HSE06+D3 gives HfSnS4 (space group C2/m) a minimum first-shell distance around Sn of 2.538 Å and a first-shell Sn bond distance (max.) of 2.597 Å.